Calculated properties

At the BLYP level, monoclinic LaN2 in C2/c, monoclinic shows a cell volume V of 187.1 Å³ and a number of formula units Z of 4.